Simulation summary

rock-salt lanthanum monosulphide (space group Fm-3m, cubic), at a pressure of 1 GPa / PBEsol / electron-phonon coupling constant λ: 0.343 / electrons' mean free path at 300 K: 8.338 nm
NiB (space group Cmcm), -2.4% biaxial strain in the (100) plane / PBEsol / electron-phonon coupling constant λ: 0.191 / electrons' mean free path at 300 K: 13.57 nm
cubic Laves phase HfW2 / PBEsol / electron-phonon coupling constant λ: 0.212 / electrons' mean free path at 300 K: 15.16 nm
face-centered cubic elemental lithium / PBEsol / electron-phonon coupling constant λ: 0.381 / electrons' mean free path at 300 K: 10.49 nm; vs measured: Li (phase not stated): electron–phonon coupling constant = 0.45 (point-contact (transport-like) lambda, free-electron model, point-contact spectroscopy)